DFT results

rhombohedral Cu$_3$K$_2$RbP$_2$ (R-3m); PET-OMat-S+D3(BJ) (machine-learned potential); cell volume (hexagonal axes, Z = 3): 542.5 Å³